orthorhombic Na₈CaPd [Cmcm, orthorhombic] was studied in r²SCAN, where its cell volume (40 atoms) equals 1385 Å³.

SrGaGeH [P3m1] was studied in PBE, where its cell volume equals 78.95 Å³, its number of atoms in the cell equals 4 and its volume per atom equals 19.74 Å³.

tetragonal CsMn₂P₂ [I4/mmm, tetragonal] was studied in MACE-MPA-0 (machine-learned potential), where its unit cell volume equals 214.8 Å³, its number of atoms in the cell equals 10 and its volume per atom equals 21.48 Å³.

Within r²SCAN, cubic AuNi₃ [Pm3̄m, cubic] is found to have a unit cell volume (Z = 1) of 49.20 Å³.

orthorhombic BaSm₂Te₄ [Pnma, orthorhombic] was studied in r²SCAN+rVV10, where its cell volume V (28 atoms) equals 1023 Å³.

rhombohedral HfZn₃Ga₃ [R3̄m, rhombohedral] was studied in PBEsol, where its volume of the conventional unit cell (hexagonal axes) equals 365.9 Å³ and its number of atoms in the cell equals 21.

Within CHGNet 0.3.0 (machine-learned potential), tetragonal Ba₂BiNbO₆ [P4/mmm, tetragonal] is found to have a volume of the conventional unit cell of 164.6 Å³ and a number of formula units Z of 1.

Rb2SnAs2 [Ibam] was studied in HSE06, where its unit cell volume (20 atoms) equals 742.1 Å³.

Within r²SCAN, tetragonal Ag₂ZnSiTe₄ [I4̄, tetragonal] is found to have a cell volume (16 atoms) of 478.1 Å³ and a volume per atom of 29.88 Å³.

hexagonal Nb₄Ag₃ [P6/mmm, hexagonal] was studied in r²SCAN+D3(BJ)-ATM, where its unit cell volume equals 122.8 Å³, its number of atoms in the cell equals 7 and its volume per atom equals 17.54 Å³.

cubic Zr₃TaC₄ [Pm3̄m, cubic] was studied in r²SCAN, where its cell volume V equals 99.92 Å³ and its number of atoms in the cell equals 8.

hexagonal Na₂CO₃ was studied in PET-OMat-S (machine-learned potential), where its cell volume equals 152.9 Å³, its number of atoms in the cell equals 12 and its volume per atom equals 12.75 Å³.

trigonal Ti₃Se₅Te [P31m, trigonal] was studied in r²SCAN+D3(BJ), where its cell volume (9 atoms) equals 205.5 Å³.

hexagonal MoTaTe₄ [P6̄m2, hexagonal] was studied in optB88-vdW, where its unit cell volume (Z = 1) equals 168.9 Å³ and its volume per atom equals 28.15 Å³.

Within rVV10, triclinic AlBr₂I [P1̄, triclinic] is found to have a cell volume V (Z = 2) of 291.9 Å³.

cubic IrRhAl₂ [Fm3̄m, cubic] was studied in MACE-MPA-0 (machine-learned potential), where its unit cell volume equals 217.5 Å³ and its number of formula units Z equals 4.

Within BLYP, tetragonal Ta₃Cr [P4/mmm, tetragonal] is found to have a cell volume V of 68.55 Å³ and a number of formula units Z of 1.

Within WC, trigonal MgNi₂O₃ [P3̄m1, trigonal] is found to have a volume of the conventional unit cell (6 atoms) of 54.94 Å³.

Within rVV10, monoclinic C₁₂H₈AuN₅O₃ [C2, monoclinic] is found to have a conventional cell volume (Z = 2) of 657.1 Å³ and a volume per atom of 11.33 Å³.

Within r²SCAN, rhombohedral NiTiTe₃ [R3̄, rhombohedral] is found to have a unit cell volume (hexagonal axes) of 734.7 Å³ and a number of atoms in the cell of 30.

Within LDA, orthorhombic VH₄ [Cccm, orthorhombic] is found to have a cell volume of 103.9 Å³, a number of formula units Z of 4 and a volume per atom of 5.196 Å³.

Within r²SCAN+U+rVV10, beta-CuB₄O₇ is found to have a unit cell volume of 354.7 Å³ and a number of formula units Z of 4.

monoclinic MoF₄ [C2/c, monoclinic] was studied in r²SCAN+U+rVV10, where its cell volume (80 atoms) equals 1050 Å³ and its volume per atom equals 13.13 Å³.

monoclinic GaIn₃As₂Sb₂ [Pm, monoclinic] was studied in rev-vdW-DF2, where its unit cell volume equals 245.6 Å³, its number of formula units Z equals 1 and its volume per atom equals 30.69 Å³.